DFT results

## BaCuP [P63/mmc]
r2SCAN results
cell volume V: 140.0 Å³
number of formula units Z: 2

## TaBeSi [P63/mmc]
r2SCAN results
cell volume V (Z = 2): 76.14 Å³